Formula & Symmetry & Theory & Result \\
\hline
BeAg2SnS4 & I-42m, tetragonal & PET-OMat-S (machine-learned potential) & cell volume V (16 atoms) 344.4 Å³; volume per atom 21.53 Å³ \\
YNiPd2Ga4 & R-3m & r²SCAN & cell volume V (hexagonal axes) 392.4 Å³; number of formula units Z 3; volume per atom 16.35 Å³ \\
MnO3Cl & Cmc21, orthorhombic & PBE & cell volume V (20 atoms) 473.8 Å³; volume per atom 23.69 Å³ \\
AlC & P63/mmc, hexagonal & rev-vdW-DF2 & cell volume V (Z = 2) 46.29 Å³ \\
L12 NbIr3 & - & PBEsol+D3(BJ) & cell volume V (4 atoms) 57.10 Å³ \\
antiperovskite Li3TeH & - & r2SCAN+rVV10 & cell volume V 73.05 Å³; number of atoms in the cell 5 \\
LiCuH & P4/mmm, tetragonal & LDA & cell volume V (3 atoms) 26.58 Å³; volume per atom 8.861 Å³ \\
Sr6PdTi5V12O48 & P-1, triclinic & r²SCAN & cell volume V 1025 Å³; number of formula units Z 1 \\
GeBiO2I & I4mm, tetragonal & PBEsol & cell volume V 196.6 Å³; number of formula units Z 2 \\
RbBiSeS & R3m, rhombohedral & r2SCAN+rVV10 & cell volume V (hexagonal axes) 360.5 Å³; number of atoms in the cell 12 \\
ZrSe5 & Cmcm, orthorhombic & r2SCAN+rVV10 & cell volume V (24 atoms) 631.9 Å³; volume per atom 26.33 Å³ \\
MoReS3Te & Pm & rVV10 & cell volume V 122.4 Å³; number of atoms in the cell 6 \\
InAlAsSb & Pmm2, orthorhombic & r2SCAN-L & cell volume V 115.0 Å³; number of formula units Z 1; volume per atom 28.75 Å³ \\
PdNi7Ge4Si4 & Pm, monoclinic & r²SCAN & cell volume V (16 atoms) 207.7 Å³; volume per atom 12.98 Å³ \\
LaAgZn2 & R-3m & r²SCAN & cell volume V (hexagonal axes) 262.3 Å³; number of atoms in the cell 12 \\
MoAl2Cu & P4/mmm & WC & cell volume V 56.21 Å³; number of atoms in the cell 4 \\
Cu2CoAl3 & P4/mmm & PET-OMat-S (machine-learned potential) & cell volume V (6 atoms) 75.96 Å³; volume per atom 12.66 Å³ \\
Sc3Al2N5 & I4/mmm, tetragonal & PBEsol & cell volume V 204.1 Å³; number of formula units Z 2 \\
Nb4Au & I4/m, tetragonal & r²SCAN & cell volume V (10 atoms) 179.1 Å³ \\
PrB6 & Pm-3m & B3LYP & cell volume V (Z = 1) 71.61 Å³ \\
ordered Hf0.5Zr0.5O2 & Pc, monoclinic & PBEsol & cell volume V 132.7 Å³; number of atoms in the cell 12 \\
Ca2PtRhSi2 & P21/m & r²SCAN & cell volume V (Z = 2) 237.8 Å³ \\
Ta3Zr5 & P4/mmm, tetragonal & r2SCAN+D3(BJ)+SOC & cell volume V (8 atoms) 164.9 Å³ \\
Y3CrCu5 & R-3, rhombohedral & PBE & cell volume V (hexagonal axes, 54 atoms) 1006 Å³ \\
CaBrF & F-43m & r²SCAN & cell volume V 268.2 Å³; number of formula units Z 4; volume per atom 22.35 Å³ \\
Y2S3 & Fddd & PBEsol & cell volume V (80 atoms) 2011 Å³; volume per atom 25.13 Å³ \\
Cd2OS & P3m1, trigonal & r2SCAN+D3(BJ)+SOC & cell volume V (4 atoms) 80.77 Å³; volume per atom 20.19 Å³ \\
Cs2AgInBr3Cl3 & Cmcm, orthorhombic & PBEsol & cell volume V (40 atoms) 1221 Å³ \\
In4Ga2P3As3 & P3m1 & GAM & cell volume V (Z = 1) 319.5 Å³ \\
GaAlP2 & P21/m, monoclinic & r²SCAN & cell volume V 165.8 Å³; number of formula units Z 2 \\
Rb2MnF5 & I4mm, tetragonal & r2SCAN+U & cell volume V (Z = 2) 307.4 Å³ \\
SrSn2P2 & R-3m & r2SCAN+rVV10 & cell volume V (hexagonal axes, 15 atoms) 386.1 Å³ \\